Computed values

Formula	Space group	Theory	Result
Na3LiNiRuO6	C2	r2SCAN+U	hull distance 12 meV per atom; density 4.50 g/cc
C18H22NiO14	P-1	r2SCAN+rVV10	hull distance 154 meV per atom; cohesive energy 4.89 eV per atom; density 1.82 g/cc